Computed values

At the MACE-MPA-0 (machine-learned potential) level, Mn7FeNi8 [Fmmm] (remark: doubtful: it relaxed to a cell whose proportions differ from the given one's by over 8%) shows a conventional cell volume of 802.2 Å³ and a number of formula units Z of 4.
According to PET-OMat-S (machine-learned potential), YInN2 [P4/mmm] has a conventional cell volume (Z = 1) of 56.13 Å³.
According to r²SCAN+rVV10, Ta2Nb2Mn [Fmmm] has a unit-cell volume of 325.6 Å³ and a number of atoms in the cell of 20.
According to PET-OMat-S (machine-learned potential), VRuCoPt [Pmmm] has a volume of the conventional unit cell of 52.60 Å³ and a number of atoms in the cell of 4.